Computed values

1. AuPb2 (Pb → In substitution at 5 of 16 Pb sites): r2SCAN meta-GGA (remark: it fails the test of stability) volumetric change from elements to compound -2.01 %, formation enthalpy -0.0996 eV/atom, energy relative to the lowest-energy decomposition products 0.054 eV/atom